At the DFT-r2SCAN level, Sr3AlHO4 in I4/mcm shows a total magnetic moment of 0.00 μB per formula unit.

At the DFT-r2SCAN level, Ag$_{5}$GaO$_{2}$ in P-3m1, #164 shows a total magnetic moment per formula unit of 0.00 μB.

According to DFT-r2SCAN, Be$_{4}$SbO$_{7}$ in F-43m, #216 has a total spin moment of 1.00 μB/formula unit.

According to WC, HfCrIr$_{6}$ in P4/mmm, #123 (remark: another spin order may be lower) has a net magnetic moment of 0.52 μB per formula unit.

At the DFT-r2SCAN level, FeCo$_{2}$Rh in I-4m2, #119 (remark: another spin order may be lower) shows a net moment per formula unit of 7.64 μB.

According to DFT-r2SCAN, ScMn$_{5}$Sn$_{2}$C$_{2}$ in I4/mmm, #139 (remark: another spin order may be lower) has a total magnetic moment per formula unit of 17.83 μB.

According to DFT-r2SCAN, SrCu$_{2}$Sb$_{2}$ in I4/mmm, #139 has a net moment per formula unit of 0.00 μB.

According to DFT-HSE06, PtGeSe in Pca2$_{1}$, #29 has a net magnetic moment of 0.00 μB per formula unit.